First-principles data

According to r2SCAN0, Cl6 Cu1 In1 Ti1 [P312] has a calculated band gap of 2.25 eV.